Calculated properties

PBE gives Cu2Mn5O12 (P-1) a density ρ of 4.85 g/cm3, an energy relative to competing phases of 28 meV/atom and a cohesive energy Ec of 4.79 eV atom⁻¹.
r2SCAN+rVV10 gives MgAl2Se4 (Fd-3m) a density ρ of 4.24 g/cm3, an energy relative to competing phases of 33 meV/atom and a cohesive energy Ec of 3.99 eV atom⁻¹.
r2SCAN+U predicts that TiTaO4 (C2) has a density ρ of 6.15 g/cm3 and an energy relative to competing phases of 29 meV/atom.
PBE gives MgCN2 (I-42d) a density ρ of 1.85 g/cm3, an energy relative to competing phases of 55 meV/atom and a cohesive energy Ec of 5.52 eV atom⁻¹.
PBE gives Hf4NiPd (P4/nbm) a density ρ of 12.84 g/cm3, a cohesive energy Ec of 6.08 eV atom⁻¹ and a DOS(EF) of 0.94 per eV per atom.
r2SCAN+rVV10 gives Ca2IrZn3 (R-3m) a density ρ of 7.15 g/cm3, a cohesive energy Ec of 3.24 eV atom⁻¹ and a DOS(EF) of 0.57 per eV per atom.
r2SCAN gives Na2CuIO6 (P2_1/c) a density ρ of 5.14 g/cm3, an energy relative to competing phases of 88 meV/atom and a cohesive energy Ec of 3.30 eV atom⁻¹.
r2SCAN gives K2C3O7 (P2_1) a density ρ of 2.09 g/cm3 and a cohesive energy Ec of 5.35 eV atom⁻¹.
r2SCAN+rVV10 predicts that Lu5Zn2N5 (I4/mmm) has a density ρ of 11.12 g/cm3, an energy relative to competing phases of 49 meV/atom, a cohesive energy Ec of 5.94 eV atom⁻¹ and a DOS(EF) of 0.12 per eV per atom.
r2SCAN predicts that Pr4Sc5Rh7O24 (P2_1/c) has a density ρ of 6.86 g/cm3 and an energy relative to competing phases of 47 meV/atom.
r2SCAN gives TaNiAl (Cmcm) a density ρ of 10.66 g/cm3, an energy relative to competing phases of -1 meV/atom, a cohesive energy Ec of 5.89 eV atom⁻¹ and a DOS(EF) of 0.48 per eV per atom.
PBEsol gives ScRhPd2H2 (I-4m2) a density ρ of 9.21 g/cm3 and a DOS(EF) of 0.20 per eV per atom.
r2SCAN+rVV10 predicts that LiZrSe2 (P-3m1) has a density ρ of 5.34 g/cm3, a cohesive energy Ec of 4.81 eV atom⁻¹ and a DOS(EF) of 0.39 per eV per atom.
r2SCAN gives Th6Si5Te3 (R-3m) a density ρ of 8.51 g/cm3, an energy relative to competing phases of 5 meV/atom, a cohesive energy Ec of 5.73 eV atom⁻¹ and a DOS(EF) of 0.42 per eV per atom.
r2SCAN predicts that Lu2IrO6 (P312) has a density ρ of 9.19 g/cm3 and a cohesive energy Ec of 6.06 eV atom⁻¹.
r2SCAN predicts that Sr2MnFeO6 (P4/mmm) has a density ρ of 5.71 g/cm3, an energy relative to competing phases of 28 meV/atom, a cohesive energy Ec of 5.28 eV atom⁻¹ and a DOS(EF) of 0.06 per eV per atom.
r2SCAN+rVV10 predicts that K2Cd3Bi4 (Cmce) has a density ρ of 7.54 g/cm3, an energy relative to competing phases of 82 meV/atom, a cohesive energy Ec of 1.99 eV atom⁻¹ and a DOS(EF) of 0.52 per eV per atom.
r2SCAN predicts that U3BC2 (C2/m) has a density ρ of 14.82 g/cm3, an energy relative to competing phases of 100 meV/atom, a cohesive energy Ec of 6.59 eV atom⁻¹ and a DOS(EF) of 0.91 per eV per atom.
r2SCAN gives CoMnO3(OH) (P21/m) a density ρ of 5.41 g/cm3, an energy relative to competing phases of 33 meV/atom and a cohesive energy Ec of 4.63 eV atom⁻¹.
r2SCAN gives NaBrCl2 (R-3m) a density ρ of 2.42 g/cm3, an energy relative to competing phases of 16 meV/atom and a cohesive energy Ec of 2.33 eV atom⁻¹.
r2SCAN+U predicts that Rb5Mn3F14 (I4/mmm) has a density ρ of 3.68 g/cm3 and an energy relative to competing phases of 33 meV/atom.
HSE06 gives BaAuAs (P6_3/mmc) a density ρ of 8.23 g/cm3.
PBE gives NaMnCrF6 (R3) a density ρ of 3.27 g/cm3, an energy relative to competing phases of 28 meV/atom and a cohesive energy Ec of 4.37 eV atom⁻¹. In the lab, NaMnCrF6 (P321) shows a density of 3.52 g/cm³ (single crystal).
r2SCAN predicts that Cs2Ag2F9 (I4/m) has a density ρ of 3.86 g/cm3 and a cohesive energy Ec of 2.89 eV atom⁻¹.